First-principles data

formula  symmetry  case  theory  remark  result
trigonal B1 Ga3 In4 N8  #156  -  PBE0  -  computed electronic band gap 1.89 eV
monoclinic Cr1 Fe1 Sb4  #10  -  r²SCAN  -  (ρλ)_max (worst transport axis) 70.5 ×10⁻¹⁶ Ω m²
orthorhombic Fe1 Pd5 Pt6  #65  -  r²SCAN  -  electric field gradient V_zz at Fe -0.83 ×10²¹ V/m²; iron electric field gradient (EFG) asymmetry parameter 0.70
orthorhombic Ag2 Ba1 Zn3  #63  -  r²SCAN  -  plasma energy ħω_p 4.29 eV; Fermi velocity v_F (rms) 5.65 ×10⁵ m/s; ρ_0 × λ 16.5 ×10⁻¹⁶ Ω m²; smallest intraband plasma frequency 4.17 eV; Drude plasma energy (maximum over directions) 4.45 eV; figure of merit ρλ along the optimal transport axis 15.3 ×10⁻¹⁶ Ω m²
Mg2Ti3VS8  Cm  -  r²SCAN  -  stiffness coefficient c46 8.7 GPa
Th4Ge3N2  C2/m  -  r²SCAN  -  computed electronic band gap 0.00 eV
Ia-3 Gd2O3(110) on top of Pm-3m SrTiO3(110)  -  -  r²SCAN+rVV10  -  interface separation energy 1.30 J m-2; d_min (film–substrate) 2.27 Å; potential step due to the interface dipole -0.442 eV
hexagonal Ni6 Si4 Zr1  #187  -  r²SCAN  -  number of electrons in occupied 4d states per Zr atom 3.2; Zr 4d-band center vs. E_F (occupied states) -2.88 eV; number of electrons in occupied 3d states per Ni atom 8.9; Ni 3d-band center vs. E_F (occupied states) -2.61 eV; number of electrons in occupied 3p states per Si atom 3.1; Si 3p-band center vs. E_F (occupied states) -4.61 eV
tetragonal Al1 Cu3 Pd12  #123  -  r²SCAN  -  plasma energy ħω_p 5.36 eV; Fermi velocity v_F (rms) 3.82 ×10⁵ m/s; ρ_0 × λ 7.97 ×10⁻¹⁶ Ω m²; smallest intraband plasma frequency 5.28 eV; Drude plasma energy (maximum over directions) 5.40 eV; figure of merit ρλ along the optimal transport axis 7.85 ×10⁻¹⁶ Ω m²
monoclinic O8 Ta2 Ti1 Y1  #3  -  r²SCAN  -  cell volume per atom 12.1 Å³/atom
RbScGa2Cl6  R3  -  r²SCAN+rVV10  -  electron density-of-states effective mass 14 m₀; CB effective density of states at 300 K 1.3e+21 cm^-3; ΔE to next CB 0.00 eV; effective mass of a hole (m*_h) 1.6 m₀; hole DOS effective mass 1.7 m₀; effective density of states for holes at T = 300 K 5.6e+19 cm^-3
defect chalcopyrite CdAl2Te4  -  aluminum self-interstitial  r²SCAN+rVV10 with HSE06 band edges  further charges may be stable  zero-phonon line (ZPL) for hole capture at q = +2 1.40 eV; Franck–Condon relaxation energy on hole trapping by the +2 charge state 0.50 eV; ⟨ħω⟩ (h⁺ capture, initial q = +2) 20 meV; lower limit on the Huang–Rhys factor for hole capture by a center of charge +2 25.0; ΔE_b (classical, nonradiative hole capture, q = +2) 0.41 eV; peak photon energy emitted if hole capture by the +2 charge state is radiative 0.90 eV
monoclinic Br5 Na3 Tl2  #12  (100)-oriented surface, 12.6 Å film  HSE06  -  surface ionization potential (IP) 6.87 eV
RhClF8  P-1  -  HSE06  -  computed electronic band gap 2.00 eV
Fd-3m Si(110)/I-42d CuGaSe2(110) stack  -  -  r²SCAN+rVV10 with dielectric-dependent hybrid r²SCAN band edges  this method missed its lab check  conduction band offset of the film with respect to the substrate -0.05 eV
cubic Sc2O3  Ia-3  Mg on Sc's site  HSE06  -  μ_spin(q = 0) 1 Bohr magnetons; μ_spin(q = -1) 0 Bohr magnetons